First-principles data

TiCoCl6 (R-3), on the lattice of MnTiCl6; HSE06; maximum local spin moment 2.716 Bohr magnetons; median of the optical transition energies 6.780 eV
Sn3Mg5Cs2 (I4/mmm); r²SCAN; 400–700 nm absorption cross section per volume of a sphere in water in the small-particle limit 9.2 μm²/μm³; 700–1350 nm absorption cross section per volume of a sphere in water in the small-particle limit 2.0 μm²/μm³
AlPd12Sb3 (P4/mmm); r²SCAN; Fermi-level DOS projected onto Pd 4d orbitals (per eV per Pd atom) 0.34; Fermi-level DOS projected onto Al 3p orbitals (per eV per Al atom) 0.16; Fermi-level DOS projected onto Sb 5s orbitals (per eV per Sb atom) 0.046; Fermi-level DOS projected onto Sb 5p orbitals (per eV per Sb atom) 0.68
Ba6Ge2I3Cl (C2/m); r2SCAN+rVV10; ΔE_f -1.5 eV per atom
La2Cr2C3 (C2/m); r2SCAN + spin-orbit coupling; Cr orbital magnetic moment (spin quantization axis along [0.58 0 1]) -0.010 Bohr magnetons; Cr orbital moment for magnetization along the b axis -0.013 Bohr magnetons
TeAsBr (P3m1), on the lattice of TeAsCl; PET-MAD-S 1.6+D3(BJ) (machine-learned potential); lowest ω_opt(Γ) (< 0 if imaginary) 80.40 cm^-1
Y5Si2Sb2 (Cmce); r2SCAN+rVV10; electronic density of states at the Fermi level N(E_F) 0.70 per eV per atom
RuCuF7 (Imma); r²SCAN; spacing between the uppermost valence band and the next one of like spin 0.47 eV
Cu3S (Cmcm); BEEF-vdW (remark: doubtful: it relaxed to a cell whose proportions differ from the given one's by over 8%); ΔE_f 0.1 eV per atom
Ni6GaSi (P4/mmm); r²SCAN; d ln M/d ln V 1.30; hydrostatic bulk modulus 220 GPa
Bi2Rb2S3F2 (C2/m); r2SCAN+rVV10; E_hull 0.0 meV/atom; atomisation energy per atom 3.55 eV per atom; crystallographic density D_x 5.39 g/cm3; formation enthalpy with spin-orbit coupling -1.490 eV per atom
Sn2AgPtLa (P4/nmm); r²SCAN; 400–700 nm absorption cross section per volume of a sphere in water in the small-particle limit 18 μm²/μm³; 700–1350 nm absorption cross section per volume of a sphere in water in the small-particle limit 8.0 μm²/μm³